C2Ti3V (space group P63/mmc) / HISS / cell volume V 145.8 Å³ / number of atoms in the cell 12
N4Y2Zn3 (space group P21/m) / r2SCAN / cell volume V (18 atoms) 233.6 Å³
BaNi2O6Pt (space group P312) / PBE+U / cell volume V (10 atoms) 148.9 Å³
NiPt3Si4 (space group Pm) / LDA / cell volume V (8 atoms) 111.6 Å³
As2B3GaN2 (space group R3m) / PBEsol / cell volume V (hexagonal axes, Z = 3) 268.7 Å³ / volume per atom 11.19 Å³
ScCoGe2 (space group Immm) / PBE / cell volume V 521.6 Å³ / number of formula units Z 8 / volume per atom 16.30 Å³
HfO6Si2 (space group C2) / SevenNet-l3i5 (machine-learned potential) / cell volume V 292.4 Å³ / number of atoms in the cell 18 / volume per atom 16.25 Å³
CuMnCl4 (space group Cmmm) / PET-OMat-S (machine-learned potential) (remark: doubtful: it relaxed to a cell whose proportions differ from the given one's by over 8%) / cell volume V (Z = 2) 284.4 Å³
Ag2Hg2GeO5 (space group P-4) / r2SCAN+rVV10 / cell volume V 301.4 Å³ / number of atoms in the cell 20
La2Mg4PdPt (space group Amm2) / PBEsol / cell volume V 366.8 Å³ / number of atoms in the cell 16 / volume per atom 22.93 Å³
Ag4La (space group I4/mmm) / r2SCAN+SOC / cell volume V (Z = 2) 218.5 Å³
LaO2SeY (space group I4mm) / SevenNet-l3i5 (machine-learned potential) / cell volume V (Z = 2) 195.2 Å³
tungsten(VI) sulfide (WS3) (space group P21/c) / PBEsol / cell volume V (32 atoms) 772.0 Å³
AlBi2Ga (space group R3m) / PBE / cell volume V (hexagonal axes) 401.2 Å³ / number of atoms in the cell 12 / volume per atom 33.43 Å³
C3SiZr4 (space group P63/mmc) / PBEsol / cell volume V 228.9 Å³ / number of formula units Z 2
scheelite-type strontium tungsten oxide / r2SCAN / cell volume V 351.8 Å³ / number of formula units Z 4 / volume per atom 14.66 Å³
Hg7S5Se2 (space group I-4m2) / PBEsol / cell volume V 741.7 Å³ / number of formula units Z 2
Pb3Cd2O8 (space group C2/m) / r2SCAN / cell volume V (Z = 2) 391.8 Å³
InPd3Sn2 (space group Cmcm) / PET-OMAD-S (machine-learned potential) / cell volume V (24 atoms) 474.4 Å³ / volume per atom 19.77 Å³
Co2Fe2Mn (space group Immm) / PET-OMat-S (machine-learned potential) / cell volume V 111.8 Å³ / number of formula units Z 2 / volume per atom 11.18 Å³
Hf2O6Sn (space group P42/mnm) / r2SCAN / cell volume V 223.7 Å³ / number of formula units Z 2 / volume per atom 12.43 Å³
AlCo5 (space group P4/mmm) / EAM (force field) (remark: doubtful: it relaxed to a cell whose proportions differ from the given one's by over 8%) / cell volume V (Z = 1) 71.82 Å³ / volume per atom 11.97 Å³
O4TaV (space group Cmmm) / PBEsol / cell volume V 130.8 Å³ / number of atoms in the cell 12 / volume per atom 10.90 Å³
gamma′-Co3Ta / r2SCAN / cell volume V (Z = 1) 47.40 Å³ / volume per atom 11.85 Å³